[DFT-r2SCAN] orthorhombic Fe13Zn3 (Amm2): smallest iron–iron separation d_min = 2.46 Å, nearest-neighbour Fe–Zn distance = 2.50 Å
[DFT-r2SCAN] CsCl-type CaHg (Pm-3m): nearest-neighbour Ca–Hg distance = 3.25 Å
[DFT-r2SCAN] hexagonal La5FePb3 (P63/mcm): nearest-neighbour La–Fe distance = 3.00 Å, nearest-neighbour La–Pb distance = 3.33 Å
[DFT-r2SCAN] orthorhombic Mg11Ni4In9 (Cmmm): nearest-neighbour Ni–In distance = 2.58 Å, nearest-neighbour Mg–Ni distance = 2.68 Å, nearest-neighbour Mg–In distance = 2.93 Å
[r2SCAN+rVV10] Sr6PdSb2 (P-62m): nearest-neighbour Sr–Pd distance = 3.23 Å, nearest-neighbour Sr–Sb distance = 3.37 Å
[DFT-r2SCAN] tetragonal MgIr4Sn6 (I-42m): nearest-neighbour Ir–Sn distance = 2.58 Å, nearest-neighbour Mg–Ir distance = 3.13 Å
[DFT-r2SCAN] KZn4As3 (R-3m): nearest-neighbour Zn–As distance = 2.43 Å, nearest-neighbour K–As distance = 3.35 Å
[DFT-r2SCAN] cubic CoAlCr4S8 (F-43m): nearest-neighbour Al–S distance = 2.27 Å, nearest-neighbour Co–S distance = 2.28 Å, nearest-neighbour Cr–S distance = 2.38 Å
[r2SCAN+rVV10] monoclinic C3H7O5P (P21/c): nearest-neighbour H–O distance = 1.01 Å, nearest-neighbour C–H distance = 1.09 Å, nearest-neighbour C–O distance = 1.23 Å, nearest-neighbour P–O distance = 1.51 Å
[DFT-r2SCAN] hexagonal V4ZnGaN2 (P-6m2): nearest-neighbour V–N distance = 2.00 Å, nearest-neighbour V–Ga distance = 2.69 Å, nearest-neighbour V–Zn distance = 2.72 Å
[DFT-r2SCAN] orthorhombic Mg2ZnAs2 (Ibam): nearest-neighbour Zn–As distance = 2.53 Å, nearest-neighbour Mg–As distance = 2.67 Å
[r2SCAN+rVV10] LaYAs (I4/mmm): nearest-neighbour Y–As distance = 2.92 Å, smallest lanthanum–lanthanum separation d_min = 3.02 Å
[DFT-r2SCAN] orthorhombic SrZnIn2 (Cmcm): nearest-neighbour Zn–In distance = 2.68 Å, nearest-neighbour Sr–Zn distance = 3.45 Å
[DFT-r2SCAN] hexagonal Eu2PdSi3 (P6/mmm): smallest silicon–silicon separation d_min = 2.36 Å, nearest-neighbour Pd–Si distance = 2.42 Å, nearest-neighbour Eu–Si distance = 3.20 Å, nearest-neighbour Eu–Pd distance = 3.22 Å
[DFT-r2SCAN] monoclinic FePS (P2/m): smallest phosphorus–phosphorus separation d_min = 2.18 Å, nearest-neighbour Fe–S distance = 2.21 Å
[DFT-r2SCAN] NiRu4Ir (Amm2): smallest ruthenium–ruthenium separation d_min = 2.57 Å, nearest-neighbour Ni–Ru distance = 2.58 Å, nearest-neighbour Ru–Ir distance = 2.63 Å